Simulation summary

- Au1 V8 (space group #139), -2% equibiaxial strain in (001): GGA-PBEsol lowest ω_opt(Γ) (< 0 if imaginary) 128.2 1/cm
- La1 Sc2 Zn1 (space group #123): GGA-PBEsol lowest ω_opt(Γ) (< 0 if imaginary) 88.39 1/cm
- B2 Cu2 S3 Se1 (space group #5), -1% equibiaxial strain in (001): r²SCAN lowest ω_opt(Γ) (< 0 if imaginary) 87.24 1/cm, average high-frequency dielectric constant 8.120, directionally averaged long-wavelength refractive index 2.850
- Hg1 Pd1 S2 (space group #156): GGA-PBEsol lowest ω_opt(Γ) (< 0 if imaginary) 21.35 1/cm